Simulation summary

## hexagonal Ti4AuSnN2 in P-6m2, #187
DFT (r2SCAN) results
intensity reflection coefficient at 450 nm: 54 %
intensity reflection coefficient at 550 nm: 57 %
intensity reflection coefficient at 633 nm: 54 %
intensity reflection coefficient at 650 nm: 53 %

## ZrPd14Sn in P4/mmm
hybrid DFT (HSE06) results
mean density of states in a window of roughly ±0.4 eV centred on EF: 0.610 states/eV per atom

## hexagonal SrAgSb in P-62m, #189
r2SCAN+rVV10 results
rigidity modulus: 30.2 GPa
tensile modulus: 75.8 GPa
ν: 0.26
D_calc: 6.53 g/cc
bulk modulus (K): 51.1 GPa
universal anisotropy factor AU: 0.27

## orthorhombic CHKN2 in P212121, #19, (001) face, H (out of CNH) termination above N, KC, N, K, N, CN (out of CNH) and H, from the bulk band edges
r2SCAN+rVV10 results
surface ionization energy: 4.89 eV